Calculated properties

formula	space group	method	remark	result
ZrO₂–HfO₂–La₂O₃–SiO₂ glass (59.9 mol% ZrO₂, 24.6 mol% HfO₂, 7 mol% La₂O₃, 8.6 mol% SiO₂)	-	r²SCAN+rVV10	a learned potential made the glass	minimum thermal conductivity κ_min at room temperature from the Cahill model 0.97 W/(m K); Cahill-Pohl minimum thermal conductivity at high temperature 1.1 W/(m K); longitudinal sound velocity 5.37 km/s; transverse sound speed c_T 2.80 km/s
monoclinic Sr₂SnPbSi	No. 6	PET-MAD-S 1.6 (machine-learned potential)	-	lowest ω_opt(Γ) (< 0 if imaginary) 52.08 cm^-1